Computed values

With LDA (VWN), we obtain for SnPbSeTe (space group I-4m2) (remark: doubtful: it includes the strain energy of another functional's geometry) an alloy formation enthalpy from the P4/mmm parent compounds Pb2SeTe and Sn2SeTe of 3.890 meV per atom.